Compound, Symmetry, System, Method, Seebeck coefficient at 600 K and an electron concentration of 10²¹ cm⁻³ in the constant relaxation time approximation [uV/K], Thermoelectric power for 10²¹ holes/cm³ at 600 K assuming a constant relaxation time [uV/K]
vacancy-ordered double perovskite K2PdCl6, Fm-3m, "temperature: 600, doping: 21", a constant relaxation time in r2SCAN with spin-orbit coupling, -76, 188